Computed values

DFT-r2SCAN run on cubic RbAg4Cu3F12 (Im-3) finished: Ag magnetic moment = 0.18 Bohr magnetons, Cu magnetic moment = 0.74 Bohr magnetons, F magnetic moment = 0.09 Bohr magnetons
r2SCAN+rVV10 run on Rb4NpSe5 (I4) finished: Np magnetic moment = 2.50 Bohr magnetons